Simulation summary

Compound	Space group	System	Theory	Remark	Result
KV3O8	P21/m	electron transport	HSE06 + spin-orbit coupling	-	largest ratio of power factor to scattering time at 300 K 7.0 ×10¹⁰ W/(m K² s); largest ratio of power factor to scattering time at 600 K 11 ×10¹⁰ W/(m K² s); largest ratio of power factor to scattering time at 900 K 13 ×10¹⁰ W/(m K² s)
Sr3SnSe4	P4/mmm	electron transport	r²SCAN + spin-orbit coupling	The undoped crystal's own electrons and holes change the coefficient by 10 μV/K or more up to 10¹⁸ per cm³ at 900 K, and the second set's often at heavier doping and lower temperature too. Those values hang on the gap, and on giving electrons and holes the same relaxation time. r2SCAN usually makes a gap too narrow. HSE06 gives these bands a gap of 0.96 eV	maximum PF/τ at 600 K with a Seebeck coefficient of at least 100 μV/K in magnitude 16 ×10¹⁰ W/(m K² s); maximum PF/τ at 900 K with a Seebeck coefficient of at least 100 μV/K in magnitude 28 ×10¹⁰ W/(m K² s)
HoP5	P21/m	p-type carriers	HSE06 hybrid DFT	-	largest ratio of power factor to scattering time at 300 K 5.1 ×10¹⁰ W/(m K² s); largest ratio of power factor to scattering time at 600 K 16 ×10¹⁰ W/(m K² s); largest ratio of power factor to scattering time at 900 K 27 ×10¹⁰ W/(m K² s)
SrCaMg2Sn2	P3m1	holes	HSE06 + spin-orbit coupling	-	largest ratio of power factor to scattering time at 300 K 1.9 ×10¹⁰ W/(m K² s); largest ratio of power factor to scattering time at 600 K 7.2 ×10¹⁰ W/(m K² s); largest ratio of power factor to scattering time at 900 K 14 ×10¹⁰ W/(m K² s)
CaGa2P2	P63/mmc	electrons	r²SCAN + spin-orbit coupling	The undoped crystal's own electrons and holes change the coefficient by 10 μV/K or more up to 10¹⁸ per cm³ at 600 K and up to 10¹⁹ at 900 K, and the second set's often at heavier doping and lower temperature too. Those values hang on the gap, and on giving electrons and holes the same relaxation time. r2SCAN usually makes a gap too narrow. HSE06 gives these bands a gap of 0.76 eV	largest ratio of power factor to scattering time at 300 K 24 ×10¹⁰ W/(m K² s); largest ratio of power factor to scattering time at 600 K 60 ×10¹⁰ W/(m K² s); largest ratio of power factor to scattering time at 900 K 100 ×10¹⁰ W/(m K² s)
La3Si6N11	P4bm	electrons	r²SCAN + spin-orbit coupling	-	largest ratio of power factor to scattering time at 300 K 15 ×10¹⁰ W/(m K² s); largest ratio of power factor to scattering time at 600 K 17 ×10¹⁰ W/(m K² s); largest ratio of power factor to scattering time at 900 K 16 ×10¹⁰ W/(m K² s)
ordered Cd0.5Zn0.5SnAs2	I-4	electron transport	r²SCAN + spin-orbit coupling	The undoped crystal's own electrons and holes change the coefficient by 10 μV/K or more up to 10¹⁸ per cm³ at 600 K and up to 10¹⁸ at 900 K, and the second set's often at heavier doping and lower temperature too. Those values hang on the gap, and on giving electrons and holes the same relaxation time. r2SCAN usually makes a gap too narrow. HSE06 gives these bands a gap of 0.45 eV	maximum PF/τ at 300 K with a Seebeck coefficient of at least 100 μV/K in magnitude 0.37 ×10¹⁰ W/(m K² s); maximum PF/τ at 600 K with a Seebeck coefficient of at least 100 μV/K in magnitude 1.1 ×10¹⁰ W/(m K² s); maximum PF/τ at 900 K with a Seebeck coefficient of at least 100 μV/K in magnitude 3.6 ×10¹⁰ W/(m K² s)
Sr3SeS2	P-3m1	holes	r²SCAN + spin-orbit coupling	-	largest ratio of power factor to scattering time at 300 K 5.2 ×10¹⁰ W/(m K² s); largest ratio of power factor to scattering time at 600 K 14 ×10¹⁰ W/(m K² s); largest ratio of power factor to scattering time at 900 K 26 ×10¹⁰ W/(m K² s)